First-principles data

Formula & Symmetry & Case & Theory & Remark & Theoretical band gap [eV] \\
\hline
C9H11NO5 & P21 & - & HSE06 hybrid DFT & - & 5.91 \\
SrVCoP$_{2}$ & I$\bar{4}$m2, tetragonal & - & HSE06 hybrid DFT & - & 0.00 \\
Ba3Tb2O5Cl2 & I4/mmm & +2.4% biaxial strain in the (110) plane & HSE06 hybrid DFT & doubtful: the k-points may have missed a band edge, or a crossing of bands & 3.66 \\
CrNb$_{4}$ & I4/m, tetragonal & lattice fixed to that of TaNb$_{4}$ & vdW-DF3-opt2 & - & 0.00 \\
Rb$_{2}$CeNpO$_{6}$ & Fm$\bar{3}$m, cubic & - & r2SCAN meta-GGA & - & 1.58 \\
Cu3TaTe3S & R3m & - & HSE06 hybrid DFT & - & 1.67 \\
ordered Cs$_{2}$HgAs$_{0.5}$Sb$_{0.5}$ & Amm2, orthorhombic & - & HSE06 hybrid DFT & - & 0.00 \\
MnPtO$_{3}$ & R$\bar{3}$, rhombohedral & - & TASK & - & 1.59 \\